Computed values

crystal optics for second-harmonic generation (r²SCAN's bands, shifted to HSE06's gap) predicts that AgAl4Li3Te8 [P-4, No. 81] (wavelength: 1550) has an optical anisotropy Δn (1550 nm) of 0.024 and a min. phase-matched λ2ω of 1361 nm.